DFT results

* trigonal Nb₄W₂Ta₃ [P3̄m1], on the lattice of Nb4W2Mo3: DFT-r2SCAN (remark: doubtful: the result may have an error that comes from the set-up or the analysis) mean radius of the first coordination shell around the tantalum site 2.930 Å